Simulation summary

With r2SCAN, we obtain for the NbRh/BP(001) contact an interfacial energy γ of 1.04 J/m².

With r2SCAN, we obtain for the BaGe/4H-SiC(0001) contact an interfacial energy γ of 1.92 J/m².

With r2SCAN, we obtain for the ScPd/F-terminated diamond(111) contact an interfacial energy γ of -5.11 J/m².

Calculations on the Pt$_{3}$Si/diamond(110) contact with r2SCAN yield an interfacial energy γ of 3.78 J/m².

With r2SCAN, we obtain for the HfSi$_{2}$/ZnTe(001) contact an interfacial energy γ of 0.40 J/m².

With r2SCAN, we obtain for the TaSi$_{2}$/Si(001) contact, with Li segregation an interfacial energy γ of 1.43 J/m².

With r2SCAN, we obtain for LaSi2 on 3C-SiC(110) an interfacial energy γ of 2.01 J/m².

Calculations on the CoAl/InP(110) contact with r2SCAN yield an interfacial energy γ of 1.44 J/m².

Calculations on the ScRh/CdS(0001) contact with r2SCAN yield an interfacial energy γ of -0.29 J/m².

Calculations on the Pt/GaAs(001) contact with r2SCAN yield an interfacial energy γ of -0.879 J/m².

With r2SCAN, we obtain for the α-FeSi$_{2}$/Si(001) contact, with O segregation an interfacial energy γ of 0.37 J/m².

With r2SCAN, we obtain for the PdIn/Ga$_{2}$AsSb(110) contact an interfacial energy γ of 0.53 J/m².

With r2SCAN, we obtain for the ScIr$_{2}$/AlSb(001) contact an interfacial energy γ of 0.41 J/m².

Calculations on VGe2 on Ge(001) with r2SCAN yield an interfacial energy γ of 1.07 J/m².

With r2SCAN, we obtain for HfZn2 on Ge(111) an interfacial energy γ of 0.43 J/m².

Calculations on the Dy/InGaAs$_{2}$(001) contact with r2SCAN yield an interfacial energy γ of -3.67 J/m².

Calculations on the CoSn$_{2}$/GaAs(001) contact with r2SCAN yield an interfacial energy γ of 0.65 J/m².

Calculations on TiNi2Ga on InGaAs2(001) with r2SCAN yield an interfacial energy γ of 0.83 J/m².

Calculations on the K/GaN(0001) contact with r2SCAN yield an interfacial energy γ of 1.96 J/m².

With r2SCAN, we obtain for the Re$_{2}$P/Si(111) contact an interfacial energy γ of 1.02 J/m².

Calculations on the VCoSi/GaN(10$\bar{1}$0) contact with r2SCAN yield an interfacial energy γ of 2.31 J/m².

Calculations on the Ta$_{3}$B$_{4}$/Ge(111) contact with r2SCAN yield an interfacial energy γ of 1.65 J/m².

With r2SCAN, we obtain for the RuZn$_{3}$/AlN(0001) contact an interfacial energy γ of 1.68 J/m².

With r2SCAN, we obtain for the HfH$_{2}$/AlGaN$_{2}$(0001) contact an interfacial energy γ of 1.06 J/m².

Calculations on the TaB$_{2}$/β-Ga$_{2}$O$_{3}$(001) contact with r2SCAN yield an interfacial energy γ of 1.35 J/m².

With r2SCAN, we obtain for the Nb/3C-SiC(110) contact an interfacial energy γ of 1.52 J/m².

Calculations on the NiGe/GaN(0001) contact with r2SCAN yield an interfacial energy γ of 1.71 J/m².

Calculations on the LaSi$_{2}$/In$_{2}$AsP(110) contact with r2SCAN yield an interfacial energy γ of -0.30 J/m².

Calculations on the TiSi$_{2}$/AlP(110) contact with r2SCAN yield an interfacial energy γ of 1.50 J/m².

Calculations on the Sc$_{3}$Si$_{5}$/Si(001) contact, with Ir segregation with r2SCAN yield an interfacial energy γ of 0.50 J/m².

With r2SCAN, we obtain for the TaC/InAlP$_{2}$(001) contact an interfacial energy γ of 1.01 J/m².

Calculations on the Pt$_{5}$Ga$_{3}$/Si(001) contact with r2SCAN yield an interfacial energy γ of -0.16 J/m².